First-principles data

| Crystal | Symmetry | System | Method | Remark | Result | expt. |
|---|---|---|---|---|---|---|
| Pt2Si/Si(111) | - | - | r2SCAN with HSE06 band edges | - | electron barrier 0.69 eV; hole barrier 0.43 eV | Pt2Si on Si: Schottky barrier for electrons = 0.78 eV (n-type Si) |
| BiTlSe3 | R3m, no. 160 | - | rVV10 | - | formation energy -0.23 eV per atom | - |
| MgHgSi2P4 | I-4, no. 82 | V_Hg, growth conditions giving the lowest defect formation energy | r2SCAN with HSE06 band edges | further charges may be stable | formation energy with Fermi level at valence band top (charge +4) 1.45 eV; formation energy with Fermi level at valence band top (charge +2) 1.95 eV; formation energy with Fermi level at valence band top (charge 0) 2.72 eV; formation energy with Fermi level at valence band top (charge -1) 3.19 eV; formation energy with Fermi level at valence band top (charge -2) 3.92 eV | - |
| Sr2HgNpO6 | C2/m, no. 12 | - | r2SCAN | - | electrons per atom (filled shells, O 2p) 4.9; band centre from the valence band top (filled shells, O 2p) -2.59 eV | - |
| Mg3GeN | Pm-3m | - | r2SCAN | - | magnetisation 0.034 T; spin polarisation at Fermi level 22 % | - |
| PbCN2 | Pnma, no. 62 | electrons | r2SCAN+SOC | - | Seebeck coefficient at 900 K (doping 1e+18 per cm³) -635 μV/K; Seebeck coefficient at 900 K (doping 1e+19 per cm³) -437 μV/K; Seebeck coefficient at 900 K (doping 1e+20 per cm³) -243 μV/K; Seebeck coefficient at 900 K (doping 1e+21 per cm³) -79 μV/K | - |
| CHKN4O | P21/c, no. 14 | - | r2SCAN+rVV10 | - | electrons per atom (filled shells, N 2p) 3.4; band centre from the valence band top (filled shells, N 2p) -4.78 eV; electrons per atom (filled shells, H 1s) 0.5; band centre from the valence band top (filled shells, H 1s) -8.93 eV | - |
| InBiTeSe | R3m, no. 160 | (1,1) superlattice | PET-OMAD-S+D3(BJ) (machine-learned potential) | - | elastic Debye temperature 161.0 K | - |
| Hf2Mo | P4/mmm | on the lattice of Ta2Mo | PBEsol | - | density of states within about 0.2 eV of the Fermi level 1.329 states/eV per atom; Drude plasma energy (mean over directions) 6.090 eV; Drude plasma energy (in the basal plane) 6.634 eV; Drude plasma energy (along c) 4.819 eV; resistivity times mean free path, ρλ (mean over directions) 5.719 10⁻¹⁶ Ω m²; resistivity times mean free path, ρλ (in the basal plane) 4.813 10⁻¹⁶ Ω m² | - |
| TlCrTiCl6 | C2/c, no. 15 | - | r2SCAN+SOC | - | orbital moments (spins along [1 0 −0.34], Cr) -0.029 μB; orbital moments (spins along [1 0 −0.34], Ti) -0.020 μB; orbital moments (spins along b, Ti) -0.009 μB | - |
| Cu2ZnGe2 | P63/mmc | - | r2SCAN | - | density 7.18 g/cm³; energy above competing phases 154 meV/atom; cohesive energy 3.30 eV/atom; states at Fermi level 0.23 per eV per atom | - |
| Fe3Al9Si | P63/mmc, no. 194 | - | r2SCAN | - | states at the Fermi level 0.41 per eV per atom | - |
| BaVOF5 | Pbcm, no. 57 | - | r2SCAN | - | electrons per atom (filled shells, Ba 5p) 6.0; band centre from the valence band top (filled shells, Ba 5p) -8.63 eV; electrons per atom (filled shells, V 3d) 2.7; band centre from the valence band top (filled shells, V 3d) -3.01 eV; electrons per atom (filled shells, O 2p) 4.4; band centre from the valence band top (filled shells, O 2p) -1.24 eV | - |
| La2MgHfO6 | P21/c, no. 14 | - | r2SCAN | - | density 7.28 g/cm³; energy above competing phases -3 meV/atom; cohesive energy 6.93 eV/atom | - |
| NiTe2/MoS2 monolayer | - | - | r2SCAN+rVV10 | - | unrelaxed work of separation 0.301 J/m²; spacing 3.458 Å; work function of the contact 4.660 eV; change of vacuum level on adding the sheet 0.116 eV | - |
| Mg2InN | R-3m, no. 166 | - | PBEsol | - | lowest optical phonon at the zone centre (negative if imaginary) 44.87 cm⁻¹ | - |